Computed values

CuNO$_3$ (copper(I) nitrate) [No. 167] by r2SCAN meta-GGA -> gap slope with pressure -15.8 meV/GPa, theoretical gap slope with log volume 1.19 eV, theoretical least direct gap slope with log volume 0.46 eV, hydrostatic bulk modulus 75.8 GPa
Ac2Sb3S2 [Cmcm] by r2SCAN, from the Fermi surface -> mean plasma frequency 4.22 eV
AlYSi [No. 63] by r2SCAN meta-GGA -> nearest neighbours (Al–Si) 2.65 Å, nearest neighbours (Y–Si) 2.92 Å
Ru$_3$CoY$_2$ [No. 166], (01$\bar{1}$2)-oriented surface, half a layer of CoRu termination above Y by r2SCAN meta-GGA -> outer atoms move out from slab middle (Ru) -0.33 Å, outer atoms move out from slab middle (Co) -0.26 Å
SnGa$_2$MgN$_4$ [No. 25] by DFT-LDA -> electron effective mass 0.13 m_e
Mn2FeSi [Pmmm] by r2SCAN meta-GGA -> plasma frequency 2.42 eV, rms Fermi velocity 2.48 ×10⁵ m/s, resistivity times mean free path 22.3 ×10⁻¹⁶ Ω m², lowest plasma frequency 1.22 eV, highest plasma frequency 3.29 eV, resistivity times mean free path along best axis 13.3 ×10⁻¹⁶ Ω m²
SnLi$_2$Na$_2$O$_4$ [No. 12], -1.5% uniaxial strain parallel to [100] by DFT-LDA -> volume 11.4 Å³/atom
Al$_2$Sr$_3$Ge$_4$ [No. 12] by r2SCAN+SOC (remark: The undoped crystal's own electrons and holes change the coefficient by 10 μV/K or more up to 10¹⁹ per cm³ at 300 K, up to 10²⁰ at 600 K and up to 10²⁰ at 900 K, and the second set's often at heavier doping and lower temperature too. Those values, of which some even have their sign reversed, hang on the overlap, and on giving electrons and holes the same relaxation time. r2SCAN can close a real gap. HSE06 gives these bands no gap) -> undoped conductivity over relaxation time (300 K) 4.4 ×10¹⁸ per Ω m s, undoped conductivity over relaxation time (600 K) 6.7 ×10¹⁸ per Ω m s, undoped conductivity over relaxation time (900 K) 10 ×10¹⁸ per Ω m s
Li$_2$SiTe$_3$ [No. 36] by r2SCAN+SOC -> r2SCAN gap with the coupling 1.42 eV
NbTa$_2$SiC$_4$ [No. 156] by DFT (PBEsol) -> volume 13.0 Å³/atom
MgTe (magnesium telluride) [No. 216], +1.2% uniaxial strain parallel to [110] by MACE-MPA-0 (machine-learned potential) -> energy relative to the unstrained cell 0.483 meV/atom, uniaxial stress, positive in tension 0.372 GPa
Zn$_2$GdLaSb$_2$O$_2$ [No. 99] by r2SCAN shifted to the HSE06 gap -> theoretical onset above band gap 1.05 eV, onset of direct absorption at 10 per μm 2.41 eV, direct absorption at 589 nm 4.0 per μm, efficiency of an ideal solar cell 0.5 μm thick by direct absorption 10.3 %
1T-ZrTe2 [P-3m1] by HSE06+SOC -> undoped conductivity over relaxation time (300 K) 62 ×10¹⁸ per Ω m s, undoped conductivity over relaxation time (600 K) 64 ×10¹⁸ per Ω m s, undoped conductivity over relaxation time (900 K) 68 ×10¹⁸ per Ω m s
ZnTi$_2$B$_2$ [No. 187] by r2SCAN meta-GGA -> bulk modulus 153 GPa
ZrSc$_2$YAs$_4$ [No. 10] by r2SCAN meta-GGA -> field gradient Vzz (Y) 0.53 ×10²¹ V/m², field gradient's asymmetry (Y) 0.08, field gradient Vzz (Zr) 0.92 ×10²¹ V/m², field gradient's asymmetry (Zr) 0.92, quadrupole coupling size (Zr) 3.91 MHz, highest NQR line (Zr) 1.05 MHz
Al$_2$VHf [No. 123] by HSE06 hybrid DFT -> elastic constant C13 85.12 GPa, elastic constant C33 204.0 GPa, elastic constant C44 119.5 GPa, Poisson's ratio (Hill average) 0.247, longitudinal speed of sound in a polycrystal 5.722 km/s, transverse speed of sound in a polycrystal 3.316 km/s